| formula | symmetry | case | method | remark | result |
|---|---|---|---|---|---|
| URhIn5 | P4/mmm | - | r²SCAN | - | mean Bader basin volume (U) 23.4 Å³; mean Bader basin volume (Rh) 21.4 Å³; mean Bader basin volume (In) 23.4 Å³ |
| amorphous Al61Li20Sr19 oxide | - | - | r2SCAN+rVV10 | a learned potential made the glass; this method failed its lab check; its conductivities tend to be low | Allen-Feldman thermal conductivity (600 K) 1.19 W/(m K) |
| LaZrOSe2 | C2/m | - | r²SCAN | - | volume 21 Å³/atom |
| NbS2F2 | P-1 | - | r2SCAN+rVV10 | - | calculated band gap 1.8 eV |
| IrIn | C2/m | - | GGA-PBEsol | - | density of states within about 0.2 eV of the Fermi level 0.639 states/eV per atom |
| Sr2Pd15Bi2 | R-3m | - | r²SCAN | - | permittivity at 633 nm (ε1) -6.5; permittivity at 633 nm (ε2) 21 |
| Na4Ac3SbS8 | R-3m | - | r2SCAN+rVV10 | - | energy above hull 40 meV/atom; cohesive energy 4.47 eV/atom; density 4.62 g/cm³; formation energy with spin-orbit coupling -1.751 eV/atom |
| La3GaO6 | Cmc2_1 | substitutional Si impurity at the Ga site, in the growth environment that most promotes this defect | r2SCAN with HSE06 band edges | further charges may be stable | formation energy with Fermi level at valence band top (charge +1) -3.34 eV |